First-principles data

Crystal	Space group	Theory	Result
Ca4Ni3Zn	Pmm2	DFT-r2SCAN	imaginary part of the interband dielectric function at 0.5 eV 63; imaginary part of the interband dielectric function at 0.75 eV 44; imaginary part of the interband dielectric function at 1 eV 27; imaginary part of the interband dielectric function at 1.25 eV 18; imaginary part of the interband dielectric function at 1.5 eV 17; imaginary part of the interband dielectric function at 2 eV 14
Y3Mg9Rh2	Immm, No. 71	DFT-r2SCAN	imaginary part of the interband dielectric function at 0.5 eV 97; imaginary part of the interband dielectric function at 0.75 eV 56; imaginary part of the interband dielectric function at 1 eV 38; imaginary part of the interband dielectric function at 1.25 eV 27; imaginary part of the interband dielectric function at 1.5 eV 18; imaginary part of the interband dielectric function at 2 eV 13
V6CoAu	Pm-3	DFT-r2SCAN	imaginary part of the interband dielectric function at 0.5 eV 108; imaginary part of the interband dielectric function at 0.75 eV 78; imaginary part of the interband dielectric function at 1 eV 61; imaginary part of the interband dielectric function at 1.25 eV 55; imaginary part of the interband dielectric function at 1.5 eV 50; imaginary part of the interband dielectric function at 2 eV 35
LaMgPtAl	Amm2, No. 38	DFT-r2SCAN	imaginary part of the interband dielectric function at 3 eV 12; imaginary part of the interband dielectric function at 5 eV 7.0
Ca3Ag7Ga4	C2/m	DFT-r2SCAN	imaginary part of the interband dielectric function at 3 eV 6.4; imaginary part of the interband dielectric function at 5 eV 4.7
Hf3C2As	P6_3/mmc, No. 194	DFT-r2SCAN	imaginary part of the interband dielectric function at 0.5 eV 16; imaginary part of the interband dielectric function at 0.75 eV 10; imaginary part of the interband dielectric function at 1 eV 8.7; imaginary part of the interband dielectric function at 1.25 eV 11; imaginary part of the interband dielectric function at 1.5 eV 13; imaginary part of the interband dielectric function at 2 eV 23
Zr9Ni11	I4/m, No. 87	DFT-r2SCAN	imaginary part of the interband dielectric function at 3 eV 17; imaginary part of the interband dielectric function at 5 eV 9.8
NbZn3Ga3	R-3m	DFT-r2SCAN	imaginary part of the interband dielectric function at 0.5 eV 34; imaginary part of the interband dielectric function at 0.75 eV 32; imaginary part of the interband dielectric function at 1 eV 18; imaginary part of the interband dielectric function at 1.25 eV 10; imaginary part of the interband dielectric function at 1.5 eV 8.2; imaginary part of the interband dielectric function at 2 eV 11
V2MnIr	F-43m, No. 216	DFT-r2SCAN	imaginary part of the interband dielectric function at 3 eV 26; imaginary part of the interband dielectric function at 5 eV 12
MoPd4Pt5	P4/mmm	DFT-r2SCAN	imaginary part of the interband dielectric function at 3 eV 13; imaginary part of the interband dielectric function at 5 eV 5.3
BaPrMn2O5	P4/mmm, No. 123	r²SCAN+U	imaginary part of the interband dielectric function at 0.5 eV 0.00; imaginary part of the interband dielectric function at 0.75 eV 0.00; imaginary part of the interband dielectric function at 1 eV 0.01; imaginary part of the interband dielectric function at 1.25 eV 0.29; imaginary part of the interband dielectric function at 1.5 eV 0.22; imaginary part of the interband dielectric function at 2 eV 0.13
Sr2InAl	Amm2	DFT-r2SCAN	imaginary part of the interband dielectric function at 3 eV 6.2; imaginary part of the interband dielectric function at 5 eV 4.6
YMnPt6	P4/mmm, No. 123	DFT-r2SCAN	imaginary part of the interband dielectric function at 0.5 eV 61; imaginary part of the interband dielectric function at 0.75 eV 53; imaginary part of the interband dielectric function at 1 eV 33; imaginary part of the interband dielectric function at 1.25 eV 29; imaginary part of the interband dielectric function at 1.5 eV 23; imaginary part of the interband dielectric function at 2 eV 24
Ba5Au4Zn	P4/mmm, No. 123	DFT-r2SCAN	imaginary part of the interband dielectric function at 0.5 eV 26; imaginary part of the interband dielectric function at 0.75 eV 7.9; imaginary part of the interband dielectric function at 1 eV 7.0; imaginary part of the interband dielectric function at 1.25 eV 8.3; imaginary part of the interband dielectric function at 1.5 eV 8.6; imaginary part of the interband dielectric function at 2 eV 5.9
BaPdIn2Si	I4mm, No. 107	DFT-r2SCAN	imaginary part of the interband dielectric function at 0.5 eV 30; imaginary part of the interband dielectric function at 0.75 eV 13; imaginary part of the interband dielectric function at 1 eV 11; imaginary part of the interband dielectric function at 1.25 eV 17; imaginary part of the interband dielectric function at 1.5 eV 16; imaginary part of the interband dielectric function at 2 eV 22
Pt3Ag7	Amm2, No. 38	DFT-r2SCAN	imaginary part of the interband dielectric function at 0.5 eV 73; imaginary part of the interband dielectric function at 0.75 eV 43; imaginary part of the interband dielectric function at 1 eV 40; imaginary part of the interband dielectric function at 1.25 eV 27; imaginary part of the interband dielectric function at 1.5 eV 20; imaginary part of the interband dielectric function at 2 eV 17